Compound  Space group  Case  Theory  Remark  Transition level ε(0/1-) measured from the VBM [eV]  Transition level ε(0/1-) measured down from the CBM [eV]
AlZn<sub>2</sub>O<sub>2</sub>N  Cmc2<sub>1</sub>  Li-on-Zn substitution  r²SCAN with HSE06 band edges  further charges may be stable  1.65  1.66